Computed values

According to r2SCAN, Zr5CoSb3 (P63/mcm) has a 4d orbital population per Zr atom (occupied states) of 3.3, an occupied Zr 4d band centre relative to E_F of -2.08 eV, a 3d orbital population per Co atom (occupied states) of 7.8, an occupied Co 3d band centre relative to E_F of -2.25 eV, a 5s orbital population per Sb atom (occupied states) of 1.5 and an occupied Sb 5s band centre relative to E_F of -10.32 eV.